{"formula": "Pb2Zn3STe4", "sg": "R3m", "case": "on the lattice of Cd2Zn3STe4", "xc": "optPBE-vdW", "hole effective mass (harmonic mean over directions) [m_e]": 0.389}
{"formula": "Ti6PtIn", "sg": "Pm-3", "case": "at 1.5 GPa", "xc": "HSE06", "cell volume per atom [A^3/atom]": 16.5}